Calculated properties

We ran DFT-r2SCAN on Cr4Mn5Al (P4/mmm) and found that its spectral position of the reflectivity minimum is 600 nm and its reflectance at the dip is 41 %.
We ran DFT-r2SCAN on BaIn4Sn3 (P4/mmm) and found that its spectral position of the reflectivity minimum is 630 nm and its reflectance at the dip is 61 %.
We ran DFT-r2SCAN on D03-ordered CrFe3 and found that its spectral position of the reflectivity minimum is 460 nm and its reflectance at the dip is 54 %.
When MgAg2In (P4/mmm) is calculated with DFT-r2SCAN, the spectral position of the reflectivity minimum is 720 nm and the reflectance at the dip is 70 %.
When HfNb2Mo (Immm) is calculated with DFT-r2SCAN, the spectral position of the reflectivity minimum is 420 nm and the reflectance at the dip is 51 %.
When SrZnIn (P6_3/mmc) is calculated with DFT-r2SCAN, the spectral position of the reflectivity minimum is 440 nm and the reflectance at the dip is 31 %.
When Sc2HfIr3 (P4/mmm) is calculated with DFT-r2SCAN, the spectral position of the reflectivity minimum is 430 nm and the reflectance at the dip is 38 %.
We ran DFT-r2SCAN on Sc3MgRh2 (P4/mmm) and found that its spectral position of the reflectivity minimum is 420 nm and its reflectance at the dip is 33 %.
When Y3ScZn2 (P4/mmm) is calculated with DFT-r2SCAN, the spectral position of the reflectivity minimum is 660 nm and the reflectance at the dip is 45 %.
We ran DFT-r2SCAN on MgTiCu4Al2 (P4/mmm) and found that its spectral position of the reflectivity minimum is 510 nm and its reflectance at the dip is 48 %.
We ran DFT-r2SCAN on Sr2NiP2 (C2/m) and found that its spectral position of the reflectivity minimum is 400 nm and its reflectance at the dip is 28 %.
We ran DFT-r2SCAN on Au4Sn2BiSb (I4/mmm) and found that its spectral position of the reflectivity minimum is 630 nm and its reflectance at the dip is 78 %.